Si2Al (space group P4/mmm), in the unit cell of Ga2Al; GGA-PBEsol; DOS within ~0.2 eV of E_F: 0.497 states/eV per atom; polarization-averaged intraband plasma energy: 11.56 eV; ħω_p,ab: 11.45 eV; unscreened plasma frequency along c: 11.78 eV; (ρλ)_avg over directions: 5.077 10⁻¹⁶ Ω m²; ρλ perpendicular to the c-axis: 5.291 10⁻¹⁶ Ω m²
Ba4PtAg2(1 1 0) slab (space group C2/m), d_slab = 13.5 Å; r2SCAN+D3(BJ)-ATM; DOS within ~0.2 eV of E_F: 0.621 states/eV per atom
MnFe2Al3 (space group P4/mmm); AM05; DOS within ~0.2 eV of E_F: 0.937 states/eV per atom; spin polarisation near the Fermi level: -68.30 %; highest spin moment of any atom: 2.147 μ_B
Cd3STe2 (space group P-3m1), on the lattice of Ca3STe2; MS-B86bl; DOS within ~0.2 eV of E_F: 0.372 states/eV per atom
Mo2NiRh (space group Cmmm); LDA (VWN); DOS within ~0.2 eV of E_F: 0.888 states/eV per atom; Fermi-surface average of v_F: 3.621 10⁵ m/s
MoOBr2 (space group C2/m), under biaxial strain of +3.6% in the (100) plane; r²SCAN; DOS within ~0.2 eV of E_F: 0.423 states/eV per atom
Rb2AgF5 (space group P4/mmm); MGGAC; DOS within ~0.2 eV of E_F: 0.653 states/eV per atom
Ru2Al3 (space group I4/mmm), under uniaxial strain of +2% in the [100] direction, other dimensions fixed; r2SCAN+rVV10+SOC; DOS within ~0.2 eV of E_F: 0.248 states/eV per atom; strain energy E_s: 5.634 meV atom⁻¹; uniaxial stress (tension positive): 6.627 GPa
Sr2IrAuC (space group P4/mmm); GGA-PBEsol; DOS within ~0.2 eV of E_F: 0.345 states/eV per atom; Hill-averaged shear modulus G_H: 37.46 GPa; E_Hill: 96.43 GPa; C11: 121.3 GPa; C12: 24.62 GPa; C13: 21.46 GPa
CdSe (space group Fm-3m); AM05; DOS within ~0.2 eV of E_F: 0.327 states/eV per atom; Fermi-surface average of v_F: 4.006 10⁵ m/s
ZrV2C (space group Cmcm), -1.2% biaxial strain in the (010) plane; v2-sregTM; DOS within ~0.2 eV of E_F: 0.732 states/eV per atom
InSb2Se, sheet, 2L, parallel, top-layer Sb over bottom-layer Se; LDA; DOS within ~0.2 eV of E_F: 0.395 states/eV per atom; adhesion energy between the two layers: 0.252 J m⁻²